Calculated properties

[G0W0 from r²SCAN (with r²SCAN's spin-orbit coupling added)] KYSiS4 (#4): theoretical smallest direct gap from G0W0 with spin-orbit coupling = 4.76 eV, theoretical energy difference between the lowest direct and fundamental quasiparticle gaps (G₀W₀ including spin–orbit coupling) = 0.04 eV
[G0W0 from r²SCAN] BeSiP2 (#115): theoretical smallest direct gap from G0W0 with spin-orbit coupling = 1.97 eV, theoretical energy difference between the lowest direct and fundamental quasiparticle gaps (G₀W₀ including spin–orbit coupling) = 0.00 eV
[G0W0 from r²SCAN (with r²SCAN's spin-orbit coupling added)] Sr3Ge2O7 (I4/mmm): theoretical smallest direct gap from G0W0 with spin-orbit coupling = 4.55 eV, theoretical energy difference between the lowest direct and fundamental quasiparticle gaps (G₀W₀ including spin–orbit coupling) = 0.55 eV
[G0W0 from r²SCAN (with r²SCAN's spin-orbit coupling added)] (NO2)SbF6 (#65): theoretical smallest direct gap from G0W0 with spin-orbit coupling = 9.58 eV, theoretical energy difference between the lowest direct and fundamental quasiparticle gaps (G₀W₀ including spin–orbit coupling) = 0.07 eV
[G0W0 from r²SCAN (with r²SCAN's spin-orbit coupling added)] AgCdGaTe3 (Cm): theoretical smallest direct gap from G0W0 with spin-orbit coupling = 0.73 eV, theoretical energy difference between the lowest direct and fundamental quasiparticle gaps (G₀W₀ including spin–orbit coupling) = 0.00 eV
[G0W0 from r²SCAN (with r²SCAN's spin-orbit coupling added)] LaInSe2 (#166): theoretical smallest direct gap from G0W0 with spin-orbit coupling = 2.61 eV, theoretical energy difference between the lowest direct and fundamental quasiparticle gaps (G₀W₀ including spin–orbit coupling) = 0.70 eV
[G0W0 from r²SCAN (with r²SCAN's spin-orbit coupling added)] TlLaS2 (R-3m): theoretical smallest direct gap from G0W0 with spin-orbit coupling = 3.28 eV, theoretical energy difference between the lowest direct and fundamental quasiparticle gaps (G₀W₀ including spin–orbit coupling) = 0.35 eV
[G0W0 from r²SCAN (with r²SCAN's spin-orbit coupling added)] Na2BiSbS4 (P21/m): theoretical smallest direct gap from G0W0 with spin-orbit coupling = 1.91 eV, theoretical energy difference between the lowest direct and fundamental quasiparticle gaps (G₀W₀ including spin–orbit coupling) = 0.13 eV